{"compound": "GaSe", "space_group": "C2/m", "system": "Sb on Se's site, site 4i at 0.34 0 0.32", "method": "hybrid DFT (HSE06)", "(0/+) CTL above the VBM [eV]": 0.10, "(0/+) CTL below the CBM [eV]": 2.05, "(-/0) CTL above the VBM [eV]": 0.56, "(-/0) CTL below the CBM [eV]": 1.60}